* LiIr3 (space group Imm2): DFT (PBE) cell volume 111.0 Å³, number of atoms in the cell 8
* W2Si (space group Fddd, orthorhombic): r2SCAN meta-GGA cell volume 692.6 Å³, number of formula units Z 16, volume per atom 14.43 Å³